DFT results

* Co-Ni-Al compound Co2NiAl2 (R3m, no. 160): PET-OMat-S (machine-learned potential) cell volume V (hexagonal axes, Z = 3) 176.5 Å³
* calcium iron boride (CaFe4B4) (P42/n, no. 86): r2SCAN+rVV10 unit-cell volume (Z = 2) 188.6 Å³, volume per atom 10.48 Å³
* Ta5Co4Mo (P4/mmm): DFT (PBEsol) volume of the conventional unit cell (Z = 1) 143.0 Å³, volume per atom 14.30 Å³
* potassium gallium tin selenide (KGaSn2Se6) (P1, no. 1): r2SCAN+rVV10 unit-cell volume (Z = 2) 594.4 Å³
* Ni-Cu-Sn compound Ni4CuSn (C2/m, no. 12): DFT (PBEsol) volume of the conventional unit cell 143.3 Å³, number of formula units Z 2
* K2Na2Bi2Si2O7(CO3)2 (C2, no. 5): r2SCANh cell volume 627.4 Å³, number of atoms in the cell 46
* BaLa2O4 (Cmc21): r2SCAN+rVV10 cell volume V 497.0 Å³, number of atoms in the cell 28, volume per atom 17.75 Å³
* Ta22TlGa5SnC16 (R3m): DFT (r2SCAN) unit cell volume (hexagonal axes, Z = 3) 1787 Å³
* Ta-Nb-W compound Ta2NbW5 (Fmm2, no. 42): SOGGA unit cell volume 518.1 Å³, number of atoms in the cell 32, volume per atom 16.19 Å³
* AlBP2 (P-4m2): hybrid DFT (HSE06) volume of the conventional unit cell (Z = 2) 125.7 Å³
* NbMoSSe3 (P3m1, no. 156): GFN1-xTB (tight binding) (remark: doubtful: it relaxed to a cell whose proportions differ from the given one's by over 8%) unit cell volume 109.2 Å³, number of atoms in the cell 6
* strontium calcium zirconium nitride (SrCa3Zr4N8) (C2/m, no. 12): DFT (r2SCAN) conventional cell volume 432.3 Å³, number of atoms in the cell 32
* hafnium molybdenum phosphide (HfMoP) (P-62m, no. 189): r2SCAN+rVV10 conventional cell volume (9 atoms) 139.5 Å³
* Nb-Al compound Nb15Al (Pm-3m, no. 221): DFT (r2SCAN) conventional cell volume (16 atoms) 285.8 Å³
* titanium palladium oxide (TiPd2O6) (P-31m, no. 162): DFT (r2SCAN) volume of the conventional unit cell (9 atoms) 93.42 Å³
* AgHg2InSe2S2 (Fmm2): DFT (PBEsol) unit cell volume (32 atoms) 843.1 Å³